Simulation summary

PFeNi2O6 (R3)
functional: MACE-MPA-0 (machine-learned potential)
unit cell volume (hexagonal axes): 282.3 Å³
number of atoms in the cell: 30

gallium oxide (Ga2O3) (C2/c)
functional: PET-OMAD-S (machine-learned potential)
conventional cell volume (20 atoms): 259.9 Å³

Y2InGa3N6 (P31m)
functional: PET-OMAD-S (machine-learned potential)
unit-cell volume: 170.3 Å³
number of formula units Z: 1

CmSi3N5 (P2_12_12_1)
functional: r²SCAN
cell volume V: 415.8 Å³
number of atoms in the cell: 36